BaPdZn2 [R-3m, rhombohedral]
functional: HSE06 hybrid DFT
bulk modulus: 47 GPa

La5YP2S4 [P1, triclinic]
functional: PET-MAD-S 1.6 (machine-learned potential)
bulk modulus: 76 GPa

PbPt2S3 [P41212]
functional: r2SCAN meta-GGA
bulk modulus: 61 GPa

C8H9N3O2 [P-1]
functional: r2SCAN+rVV10
bulk modulus: 14 GPa

Cr3N2 [I4/mmm, tetragonal]
functional: r2SCAN meta-GGA
bulk modulus: 187 GPa

TiTaRu2 [Cmcm, orthorhombic]
functional: PET-OMat-S (machine-learned potential)
bulk modulus: 226 GPa

K2BaW2O8 [R-3m, rhombohedral]
functional: CHGNet 0.3.0 (machine-learned potential)
bulk modulus: 21 GPa

half-Heusler ScPdBi [F-43m, cubic]
functional: r2SCAN meta-GGA
bulk modulus: 96 GPa

ScZr2NiAu2Al3 [Amm2, orthorhombic]
functional: r2SCAN meta-GGA
bulk modulus: 136 GPa

Mo2PtNi [Pmmm, orthorhombic]
functional: PET-OMAD-S (machine-learned potential)
bulk modulus: 264 GPa

Mn3Co [Pm-3m, cubic]
functional: PET-OMAD-S (machine-learned potential)
bulk modulus: 282 GPa

Cu2AuTaTe4 [P-3m1, trigonal]
functional: r2SCAN+rVV10
bulk modulus: 73 GPa

AgCu4Sn [F-43m, cubic]
functional: HSE06 hybrid DFT
bulk modulus: 104 GPa

V3CrC [C2/m]
functional: r2SCAN meta-GGA
bulk modulus: 183 GPa

BaAu4Si2 [Cmmm, orthorhombic]
functional: r2SCAN meta-GGA
bulk modulus: 77 GPa

Ti2IrPd2PtAl2 [P-4m2, tetragonal]
functional: r2SCAN meta-GGA
bulk modulus: 199 GPa

Ti2FeIr [Fm-3m, cubic]
functional: r2SCAN meta-GGA
bulk modulus: 192 GPa

Ag2HgGeS3Se [Cm]
functional: HSE12s
bulk modulus: 55 GPa

SiPN3 [P21]
functional: r2SCAN meta-GGA
bulk modulus: 147 GPa

ThOsSiO [P4/nmm, tetragonal]
functional: r2SCAN meta-GGA
bulk modulus: 163 GPa

MoCo3Ni4 [I4/mmm]
functional: r2SCAN meta-GGA
bulk modulus: 223 GPa

cubic strontium difluoride [Fm-3m, cubic]
functional: PBE0
bulk modulus: 70 GPa
measured: bulk modulus = 70.09 GPa (fluorite, 298 K, isothermal, ultrasonic pulse)

copper
functional: r2SCAN meta-GGA
bulk modulus: 164 GPa
measured: bulk modulus = 137 GPa (300 K)

ScZr3Rh12 [P4/mmm, tetragonal]
functional: r2SCAN meta-GGA
bulk modulus: 223 GPa

BaBiPO6 [P312, trigonal]
functional: MACE-MPA-0 (machine-learned potential)
bulk modulus: 83 GPa

Fe5RhAl6 [Cmmm, orthorhombic]
functional: r2SCAN meta-GGA
bulk modulus: 148 GPa

MnInZrS3 [Cmcm, orthorhombic]
functional: r2SCAN meta-GGA
bulk modulus: 34 GPa

BaSiBr [I-4, tetragonal]
functional: r2SCAN meta-GGA
bulk modulus: 9 GPa

Ba2MgHfS5 [Cmc21, orthorhombic]
functional: r2SCAN+rVV10
bulk modulus: 48 GPa

Tb4HfAl15 [R-3m, rhombohedral]
functional: r2SCAN meta-GGA
bulk modulus: 87 GPa

Sc2ZrGe3 [Cmcm]
functional: r2SCAN meta-GGA
bulk modulus: 107 GPa

BiCO3 [R-3m, rhombohedral]
functional: r2SCAN+rVV10
bulk modulus: 61 GPa